Calculated properties

MnIn2Se2S2 (C2) by DFT-HSE06 -> calculated least direct gap 2.30 eV